Computed values

At the DFT (r2SCAN) level, pyrite-type MgTe2 [Pa-3] shows a volume of the unit cell of 354.7 Å³ and a number of atoms in the cell of 12.
At the r2SCAN+D3(BJ) level, Mo3HfS6Te2 [P3m1] shows a conventional cell volume (12 atoms) of 246.3 Å³ and a volume per atom of 20.53 Å³.
At the DFT (r2SCAN) level, In12ZnMg7 [P-1] shows a unit cell volume of 489.8 Å³ and a number of formula units Z of 1.
According to optB86b-vdW, Pt3CoSi8 [Cmmm] has a unit-cell volume (24 atoms) of 367.4 Å³.